Crystal; Space group; System; Theory; Remark; Result
Fr2Rb2OAt2; I4/mmm; -; r2SCAN+rVV10; -; distance to the next valence band 0.00 eV
CuBSe2; Pna21; -; r2SCAN shifted to the HSE06 gap; -; "refractive index at 589 nm (along a) 3.01; refractive index at 589 nm (along b) 2.93; refractive index at 589 nm (along c) 3.04"
CsCl-type CaTl; Pm-3m; -; r2SCAN; -; bulk modulus 37 GPa
AcNiPuS4; P-1; -; r2SCAN; -; formation energy -1.76 eV/atom
CsTl2TaSe4; I-42m; -; PBEsol; -; lowest optical phonon at the zone centre (negative if imaginary) 20.69 cm⁻¹
CoPtZn6; Fmmm, No. 69; -; r2SCAN; -; states at the Fermi level 0.27 per eV per atom
InGaAlBSb4; I-4; -; PET-OMAD-S (machine-learned potential); -; lowest optical phonon at the zone centre (negative if imaginary) 58.73 cm⁻¹
hexagonal TmH3; P-3c1, No. 165; -; r2SCAN; -; "electrons per atom (filled shells, Tm 5d) 2.0; band centre from the Fermi level (filled shells, Tm 5d) -4.03 eV; electrons per atom (filled shells, H 1s) 1.2; band centre from the Fermi level (filled shells, H 1s) -4.37 eV"
GaInB6N8; Pmm2, No. 25; at 1 GPa; r2SCAN; -; calculated smallest direct gap 1.169 eV
BaIrO3; C2/c, No. 15; -; r2SCAN; -; "mean on site force constant (Ba) 98 N/m; mean on site force constant (Ir) 482 N/m; mean on site force constant (O) 158 N/m"
SrLa2P; R-3m, No. 166; -; r2SCAN+rVV10; -; resistivity times mean free path along worst axis 65.5 ×10⁻¹⁶ Ω m²
BiCr4Se8; R-3m, No. 166; -; r2SCAN; -; states at the Fermi level 0.38 per eV per atom
BaPbGa2Al2Se8; P422, No. 89; -; optB88-vdW; -; "highest zone-centre vibration of the computed cell 376.7 cm⁻¹; energy of mixing from PbGaAlSe4 and BaGaAlSe4 in the P4/nbm structure 1.731 meV/atom"
GdCrAs30Te16Se32; Cm, No. 8; -; r2SCAN+rVV10; the magnetic order is undecided; "largest atomic moment 7.01 μB; magnetisation 0.06 T; lead of parallel spins over the best other order 0.0 meV per magnetic atom"
RhNiAl2; Cmmm; -; HSE03; doubtful: it relaxed to a cell whose proportions differ from the given one's by over 8%; calculated band gap 0.00 eV
WFe5; F-43m, No. 216; -; r2SCAN; -; "colour CIELAB (L*) 81; colour CIELAB (a*) 1; colour CIELAB (b*) 5; colour CIELAB (C*) 5"
Rb2PdPu3O12; R-3, No. 148; -; r2SCAN+U; -; net magnetic moment 0.33 μB/atom
Ga5AlSb6; Pmm2, No. 25; -; HSE06; -; calculated smallest direct gap 0.958 eV
Mg3Mn2HgSe6; P3m1, No. 156; on the lattice of Mg3Mn2HgS6; HSE06; without LO-TO splitting; highest zone-center phonon frequency 367 cm-1
hexagonal MnCoGe; P63/mmc; -; BEEF-vdW; -; lowest optical phonon at the zone centre (negative if imaginary) 94.37 cm⁻¹
MgZn3S3Te; P3m1, No. 156; -; PBEsol+D3(BJ); doubtful: the gap is so narrow that the bands may be crossed or inverted; calculated band gap 0.03 eV
Sc2(SeO4)3; P2_1/c, No. 14; -; r2SCAN; -; "gap slope with pressure 65.4 meV/GPa; calculated gap slope with log volume -2.11 eV; calculated least direct gap slope with log volume -2.11 eV; hydrostatic bulk modulus 32.2 GPa"
Sr6PtAs2N; P2_1/c, No. 14; -; r2SCAN+rVV10 shifted to the HSE06 gap; -; "refractive index at 589 nm (nearly perpendicular to the bc plane) 3.57; refractive index at 589 nm (along b) 3.75; refractive index at 589 nm (at 6° from c) 4.21"
ScHf; P-6m2; -; r2SCAN; -; "spin polarisation of the current, negative for the minority spin -17 %; lowest plasma frequency of any direction 3.44 eV; highest plasma frequency of any direction 3.50 eV; resistivity times mean free path 13.5 10⁻¹⁶ Ω m²; resistivity times mean free path, along the best axis 12.8 10⁻¹⁶ Ω m²; resistivity times mean free path, along the worst axis 13.9 10⁻¹⁶ Ω m²"
BaSe2; C2/c; N on Se's site; HSE06; -; "transition level above valence band (+1/0) 0.83 eV; transition level below conduction band (+1/0) 0.81 eV; transition level above valence band (0/-1) 1.21 eV; transition level below conduction band (0/-1) 0.43 eV"
Sc2GeTe4; C2/m, No. 12; conduction-band electrons; r2SCAN+SOC; The undoped crystal's own electrons and holes change the coefficient by 10 μV/K or more up to 10¹⁹ per cm³ at 600 K and up to 10²⁰ at 900 K, and the second set's often at heavier doping and lower temperature too. Those values hang on the gap, and on giving electrons and holes the same relaxation time. r2SCAN usually makes a gap too narrow. HSE06 gives these bands a gap of 0.66 eV; "Seebeck coefficient at 300 K (doping 1e+18 per cm³) -487 μV/K; Seebeck coefficient at 300 K (doping 1e+19 per cm³) -297 μV/K; Seebeck coefficient at 300 K (doping 1e+20 per cm³) -145 μV/K; Seebeck coefficient at 300 K (doping 1e+21 per cm³) -35 μV/K"
Ba4CaMn2MoO12; R3m, No. 160; -; r2SCAN+U and HSE06; -; highest polar longitudinal frequency 870 cm-1
Rb2Se2; P-62m; holes; r2SCAN+SOC; The undoped crystal's own electrons and holes change the coefficient by 10 μV/K or more up to 10¹⁹ per cm³ at 900 K, and the second set's often at heavier doping and lower temperature too. Those values hang on the gap, and on giving electrons and holes the same relaxation time. r2SCAN usually makes a gap too narrow. HSE06 gives these bands a gap of 1.74 eV; "Seebeck coefficient at 900 K (doping 1e+18 per cm³) 107 μV/K; Seebeck coefficient at 900 K (doping 1e+19 per cm³) 581 μV/K; Seebeck coefficient at 900 K (doping 1e+20 per cm³) 397 μV/K; Seebeck coefficient at 900 K (doping 1e+21 per cm³) 205 μV/K"
Si2Se3S; Cm; S vacancy, in the growth that favours it most; r2SCAN+rVV10 with HSE06 band edges; -; "formation energy with Fermi level at valence band top (charge 0) 1.46 eV; formation energy with Fermi level at valence band top (charge -1) 4.12 eV; formation energy with Fermi level at valence band top (charge -2) 7.46 eV"
AuSn; Pnma; neutral Au vacancy, Au-rich; r2SCAN; -; unrelaxed formation energy 0.89 eV
RbCr3S5; C2/m, No. 12; at 300 K; r2SCAN; -; "median speed (heat carriers along the best direction) 2.2 km/s; median lifetime (heat carriers along the best direction) 7.3 ps"
Cu2Co3PdSe8; R3m, No. 160; -; r2SCAN; -; "interband ε2 (0.5 eV) 39; interband ε2 (0.75 eV) 38; interband ε2 (1 eV) 21; interband ε2 (1.25 eV) 17; interband ε2 (1.5 eV) 19; interband ε2 (2 eV) 19"